First-principles data

Compound; Symmetry; Theory; Remark; Total magnetic moment per formula unit [μB]
Hf2BiNaO6; Amm2; HSE; -; 0.00
FeMgBi2O6; R3; r2SCAN+U; -; 0.00
U2Rb3Cl9; R-3c; r2SCAN+rVV10; -; 0.00
Fe4ZnGa3; R-3m; GGA-PBEsol; another spin order may be lower; 4.08